Q: What does DFT (r2SCAN) give for Sc3Ir [Pnma]?
A: The formation energy is -0.66 eV per atom.

Q: What does DFT (r2SCAN) give for cubic Mn2N4Zr [Fd-3m, cubic]?
A: The formation energy is -0.80 eV per atom.

Q: What does r2SCAN+rVV10 give for orthorhombic Ba3InNO3 [Pmn21, orthorhombic]?
A: The formation energy is -2.01 eV per atom.

Q: What does B3LYP give for A-type O5SiTm2?
A: The formation energy is -3.68 eV per atom.

Task: estimate the DFT (r2SCAN) result for tetragonal CsF4Tl [I41/a, tetragonal].
Answer: formation energy -2.30 eV per atom

Q: What does r2SCAN+rVV10 give for rhombohedral CCaN2 [R-3m, rhombohedral]?
A: The formation energy is -1.06 eV per atom.
Experimentally, it has a formation enthalpy of -352 kJ/mol (298 K).

Q: What does hybrid DFT (HSE06) give for orthorhombic Fe2MnO4 [Imma, orthorhombic]?
A: The formation energy is -1.82 eV per atom.
When Fe2MnO4 (spinel, Fd-3m) is measured, the formation enthalpy is -293.5 kcal/mol (298 K, galvanic cell EMF).

Q: What does DFT (r2SCAN) give for hexagonal Be3Ru [P63/mmc, hexagonal]?
A: The formation energy is -0.33 eV per atom.

Task: estimate the r2SCAN+rVV10 result for TlFe3Te3 [P63/m].
Answer: formation energy -0.07 eV per atom

Q: What does r2SCAN+rVV10 give for hexagonal Cu2RbSi [P63/mmc, hexagonal]?
A: The formation energy is -0.04 eV per atom.

Q: What does DFT (r2SCAN) give for LaGaSi [I41md]?
A: The formation energy is -0.81 eV per atom.

Task: estimate the DFT (PBE) result for orthorhombic HILi2O [Pnma, orthorhombic].
Answer: formation energy -1.51 eV per atom

Task: estimate the DFT (r2SCAN) result for tetragonal Cu4Li4O5 [I4mm, tetragonal].
Answer: formation energy -1.22 eV per atom

Task: estimate the DFT (PBE) result for tetragonal SZr [P4/nmm, tetragonal].
Answer: formation energy -1.48 eV per atom

Q: What does DFT (r2SCAN) give for YBS3 [Pna21]?
A: The formation energy is -1.43 eV per atom.

Q: What does DFT (PBE) give for cubic AgCs [P-43m, cubic]?
A: The formation energy is 0.12 eV per atom.